Calculations on CaFe2F6 (C2/m) with r2SCAN+U (remark: the magnetic order is undecided) yield a largest atomic moment of 3.48 μB, a magnetisation of 0.77 T and a lead of parallel spins over the best other order of 0.0 meV per magnetic atom.
Calculations on CoNa2O4Tc (P2/m) with r2SCAN+U yield a largest atomic moment of 2.59 μB, a magnetisation of 0.00 T and a lead of parallel spins over the best other order of -26 meV per magnetic atom.